First-principles data

At the DFT-r2SCAN level, W$_2$TaKO$_9$ (P3m1, no. 156) shows a unit cell volume (13 atoms) of 176.0 Å³.
According to SevenNet-l3i5 (machine-learned potential), rock-salt indium monoselenide has a cell volume V (Z = 4) of 209.1 Å³.
According to r²SCAN+rVV10, ULa$_3$Rb$_3$Se$_8$ (R-3m, no. 166) has a volume of the unit cell (hexagonal axes) of 1587 Å³ and a number of formula units Z of 3.
According to DFT-PBEsol, BiSc$_8$SbSe$_6$ (Cmmm, no. 65) has a conventional cell volume of 677.6 Å³, a number of formula units Z of 2 and a volume per atom of 21.17 Å³.
At the vdW-DF-cx level, AgAcOTe (P4/nmm, no. 129) shows a cell volume (8 atoms) of 182.2 Å³ and a volume per atom of 22.78 Å³.
At the AM05+SOC level, CuAuZr (P-6m2, no. 187) shows a unit cell volume of 49.10 Å³ and a number of formula units Z of 1.
At the PBEsol+SOC level, bcc rubidium shows a unit cell volume (2 atoms) of 172.4 Å³.
According to r²SCAN+rVV10, PmPbRbCl$_6$ (P-31c, no. 163) has a unit cell volume of 620.1 Å³, a number of atoms in the cell of 18 and a volume per atom of 34.45 Å³.
According to r²SCAN+rVV10, Sn2Pb3SeTe4 (R3m) has a cell volume (hexagonal axes) of 962.7 Å³ and a number of atoms in the cell of 30.
According to r²SCAN+U, Li$_2$CoPO$_4$F (Pnma, no. 62) has a unit cell volume (Z = 8) of 720.7 Å³ and a volume per atom of 10.01 Å³.
According to MS2, iridium monosilicide (Pm-3m, no. 221) has a unit cell volume (Z = 1) of 26.28 Å³ and a volume per atom of 13.14 Å³.
According to PET-OMat-S (machine-learned potential), SnFe$_7$ (I4/mmm, no. 139) has a unit cell volume (Z = 2) of 202.2 Å³.
According to TM, lutetium polonide (P6$_3$/mmc, no. 194) has a cell volume V of 118.2 Å³ and a number of formula units Z of 2.
At the DFT-PBEsol level, Al$_4$MnLa (Pmma, no. 51) shows a conventional cell volume (Z = 2) of 219.6 Å³ and a volume per atom of 18.30 Å³.
According to r²SCAN+rVV10, Nb$_3$NaSe$_6$ (P6$_3$22, no. 182) has a volume of the conventional unit cell of 472.4 Å³ and a number of atoms in the cell of 20.
At the DFT-r2SCAN level, Pd7AuTe2 (I4/mmm) shows a conventional cell volume (Z = 2) of 360.8 Å³ and a volume per atom of 18.04 Å³.
At the DFT-r2SCAN level, Sr2PbS3 (P-3m1) shows a volume of the conventional unit cell (6 atoms) of 164.2 Å³.
At the DFT (LDA) level, GeSi3 (P3m1) shows a unit cell volume (4 atoms) of 81.68 Å³.
At the DFT-r2SCAN level, La2NiSn6 (Amm2) shows a cell volume V of 481.0 Å³, a number of atoms in the cell of 18 and a volume per atom of 26.72 Å³.
At the DFT-PBEsol level, Hg$_3$BeTeS$_3$ (R3m, no. 160) shows a unit cell volume (hexagonal axes) of 577.2 Å³, a number of atoms in the cell of 24 and a volume per atom of 24.05 Å³.
According to HSE06+D3, Cd$_4$GeTe$_2$Se$_4$ (Cc, no. 9) has a cell volume V (44 atoms) of 1207 Å³.
At the DFT-r2SCAN level, InFe$_2$Ge (Fm-3m, no. 225) (remark: not the ground state; doubtful) shows a conventional cell volume (Z = 4) of 234.2 Å³.
At the DFT-r2SCAN level, Au$_2$Pt$_2$Mg$_7$ (Imm2, no. 44) shows a volume of the unit cell (Z = 2) of 399.7 Å³.
At the DFT (LDA) level, B2 PdMg shows a cell volume V of 30.08 Å³ and a number of atoms in the cell of 2.